La4N2Te3 (C2/m, No. 12) by r²SCAN+rVV10 => isochoric specific heat at 298 K 0.214 J/(g K)
LaPd4Si2 (P42/mnm) by DFT (r2SCAN) => interband ε2 (3 eV) 11, interband ε2 (5 eV) 6.5